Simulation summary

We ran r²SCAN on Ca2Ag in I4/mcm and found that its distance to the convex hull is 15 meV atom⁻¹, its cohesive energy is 2.56 eV atom⁻¹, its electronic DOS g(EF) is 0.76 per eV per atom, its band-structure Sommerfeld coefficient γ_band is 5.37 mJ/(mol K²) and its mass density is 3.35 g/cm^3. When Sr3Pt2Ga4 in C2/m is calculated with r²SCAN, the distance to the convex hull is 38 meV atom⁻¹, the cohesive energy is 3.90 eV atom⁻¹, the electronic DOS g(EF) is 0.53 per eV per atom, the band-structure Sommerfeld coefficient γ_band is 11.25 mJ/(mol K²), the mass density is 7.13 g/cm^3 and the formation energy per atom including spin-orbit coupling is -0.762 eV atom⁻¹. We ran r²SCAN on Ga₃Pt₄TiLa₂ in P-4m2 and found that its distance to the convex hull is 33 meV atom⁻¹, its cohesive energy is 5.43 eV atom⁻¹, its electronic DOS g(EF) is 0.68 per eV per atom, its band-structure Sommerfeld coefficient γ_band is 15.9 mJ/(mol K²), its mass density is 11.1 g/cm^3 and its formation energy per atom including spin-orbit coupling is -1.041 eV atom⁻¹. When TiHf₃N₄ in R-3m is calculated with r²SCAN, the distance to the convex hull is 43 meV atom⁻¹, the cohesive energy is 7.25 eV atom⁻¹, the electronic DOS g(EF) is 0.32 per eV per atom, the band-structure Sommerfeld coefficient γ_band is 6.00 mJ/(mol K²), the mass density is 11.95 g/cm^3 and the formation energy per atom including spin-orbit coupling is -1.877 eV atom⁻¹.